DFT results

Task: estimate the r2SCAN+rVV10 result for Pnma Sr3SiO(010) on P3221 SiO2(01-11), fit 2.
Answer: smallest cross-interface atomic separation 1.58 Å

Q: What does PBEsol+DMFT give for Ni3Pd (Fmmm)?
A: The calculated Eg is 0.0 eV.

Q: What does r²SCAN give for TaPt2 (Cmcm) (-1.5% uniaxial strain along [100])?
A: The lowest optical phonon frequency at Γ (imaginary shown as negative) is 52.11 cm^-1.

Task: estimate the r²SCAN result for Pd2GeO6 (Pnnm).
Answer: E(VB) − E(VB−1) 0.00 eV